Computed values

With rev-vdW-DF2, we obtain for Zr₃SSe₃Te₂ [P3m1, no. 156] a unit cell volume of 238.7 Å³, a number of formula units Z of 1 and a volume per atom of 26.53 Å³.

Calculations on Cd8S3Se4Te [P4/mmm] with LDA yield a cell volume of 339.1 Å³ and a number of formula units Z of 1.

With r2SCAN, we obtain for Fr₂NaMgF₆ [Fm-3m, no. 225] a cell volume of 670.0 Å³ and a number of atoms in the cell of 40.

With revTPSS, we obtain for rhombohedral LaAlO₃ [R-3c, no. 167] a volume of the conventional unit cell (hexagonal axes, Z = 6) of 327.0 Å³.

With r2SCAN, we obtain for CdSnO3 [Pnma] a unit-cell volume of 242.4 Å³ and a number of atoms in the cell of 20.

With HSE06, we obtain for Ba₂Ag₂Pd₂Sb₃ [I-4m2, no. 119] a unit-cell volume (18 atoms) of 494.1 Å³.

With LDA, we obtain for MoVS₄ [P-6m2, no. 187] (remark: doubtful) a unit-cell volume of 97.76 Å³, a number of formula units Z of 1 and a volume per atom of 16.29 Å³.

With r2SCAN, we obtain for Rb2AgPbF6 [I4/m] a unit cell volume of 372.0 Å³ and a number of atoms in the cell of 20.

With optB88-vdW, we obtain for fcc Ti a unit cell volume (4 atoms) of 68.57 Å³.

Calculations on PtAu [P4/nmm, no. 129] with MACE-MPA-0 (machine-learned potential) yield a unit cell volume (4 atoms) of 67.39 Å³.

Calculations on Au₂Ag₇ [P-31m, no. 162] with r2SCAN yield a volume of the conventional unit cell (9 atoms) of 155.9 Å³ and a volume per atom of 17.32 Å³.

With rev-vdW-DF2, we obtain for β-LiAl a volume of the conventional unit cell of 255.2 Å³ and a number of atoms in the cell of 16.

Calculations on CsRbSnF₆ [P3m1, no. 156] with LDA yield a volume of the conventional unit cell of 149.4 Å³ and a number of atoms in the cell of 9.

Calculations on BaCa₃La₂Nb₂O₁₂ [Pm, no. 6] with SevenNet-0+D3(BJ) (machine-learned potential) yield a unit-cell volume of 297.3 Å³ and a number of formula units Z of 1.

With HSE06+D3, we obtain for GaSe [C2/m, no. 12] a conventional cell volume (Z = 12) of 605.3 Å³.

With PET-OMAD-S (machine-learned potential), we obtain for rocksalt SrS [Fm-3m, no. 225] a unit cell volume (Z = 4) of 212.7 Å³.